Simulation summary

Within DFT (r2SCAN), barium lanthanum oxide (Ba₂La₂O₅) (Pnma, #62) is found to have an energy above hull (E_hull) of 70 meV per atom, a cohesive energy Ec of 6.12 eV/atom and a crystal density of 5.63 g/cm3.
MgScInBr6 (P312) was studied in r2SCAN+rVV10, where its Pugh's ductility index (B/G) equals 2.52, its longitudinal wave speed cL equals 2.82 km s⁻¹, its transverse sound velocity equals 1.44 km s⁻¹, its average sound velocity equals 1.61 km s⁻¹, its characteristic Debye temperature Θ equals 151 K and its κ_min equals 0.32 W m⁻¹ K⁻¹.
Within DFT (r2SCAN), Rb₂Ti(PO₄)₂ (P-3, #147) is found to have an elastic tensor component C11 of 90.7 GPa, an elastic tensor component C12 of 8.1 GPa, an elastic tensor component C13 of 35.2 GPa, an elastic tensor component C33 of 85.1 GPa, an elastic tensor component C44 of 14.3 GPa and an elastic tensor component C14 of 3.3 GPa.
Within r2SCAN+U+rVV10, Mn(PF6)2 (P-1) is found to have an effective mass of electrons in the layer plane of 16 m_e, an electron density-of-states effective mass of 17 m_e, a Nc at 300 K of 1.8e+21 cm^-3, an energy of the next same-spin conduction band above the lowest conduction band of 0.01 eV, a valence band DOS mass of 35 m_e and an effective density of states in the valence band at 300 K of 5.2e+21 cm^-3.
Within r2SCAN+rVV10, strontium phosphide (I-42d, #122) is found to have a bulk modulus B of 38 GPa.
nickel hexafluorosilicate (R-3, #148) (T/K = 300) was studied in r2SCAN+U, where its lattice thermal conductivity equals 9.4 W m⁻¹ K⁻¹, its isotopically pure lattice thermal conductivity equals 9.4 W m⁻¹ K⁻¹, its κ_lat (grain size 100 nm) equals 6.5 W m⁻¹ K⁻¹, its lattice thermal diffusivity (D_lat) equals 3.3 mm²/s, its CV per unit volume equals 2.87 MJ/(m³ K) and its heat-capacity-weighted mean anharmonic linewidth relative to frequency (%) equals 1.6.
cesium titanium tungsten oxide (Cs₂TiW₃O₁₂) (R-3m, #166) was studied in DFT (r2SCAN), where its 5p orbital population per Cs atom (occupied states) equals 6.0, its mean energy of the filled cesium 5p states measured from the valence band edge equals -6.15 eV, its 3d orbital population per Ti atom (occupied states) equals 1.9, its mean energy of the filled titanium 3d states measured from the valence band edge equals -2.74 eV, its 5d orbital population per W atom (occupied states) equals 3.0 and its mean energy of the filled tungsten 5d states measured from the valence band edge equals -4.12 eV.
Within r2SCAN+U, NaCuPO₄ (P2₁/c, #14) is found to have a principal component of the electric field gradient at the sodium site of 0.96 ×10²¹ V/m², an EFG asymmetry parameter η at the Na site of 0.22, a Na quadrupolar coupling constant CQ (absolute value) of 2.42 MHz, a highest zero-field quadrupole resonance frequency of the Na nuclei of 1.22 MHz, a principal component of the electric field gradient at the phosphorus site of -1.19 ×10²¹ V/m² and an EFG asymmetry parameter η at the P site of 0.47.
Within hybrid DFT (HSE06), K₂Hg(SeO₃)₂ (R-3m, #166) is found to have a calculated minimum direct energy gap of 3.79 eV, a bandgap calculated with spin–orbit coupling (SOC) of 3.64 eV and a calculated smallest direct gap including spin–orbit coupling (SOC) of 3.74 eV.
scandium aluminum germanide (Sc₄Al₃Ge) (Pmm2, #25) was studied in DFT (r2SCAN), where its R at λ = 450 nm equals 44 %, its R at λ = 550 nm equals 43 %, its R at λ = 633 nm equals 47 % and its R at λ = 650 nm equals 47 %.
Within Meep, on r2SCAN+U, alpha-manganese molybdate (gap: own, wavelength: 193, period: 100, width: 30, height: 150) is found to have a wire-grid extinction ratio (ER) at λ = 193 nm of 21.4 dB and a 193 nm transmittance as a wire-grid polarizer of 31 %.
chromium tin oxide (CrSnO₄) (P2₁/c, #14) was studied in DFT (r2SCAN), where its energy above hull (E_hull) equals 73 meV per atom, its cohesive energy Ec equals 4.97 eV/atom, its crystal density equals 6.06 g/cm3 and its formation energy per atom including spin-orbit coupling equals -1.950 eV/atom.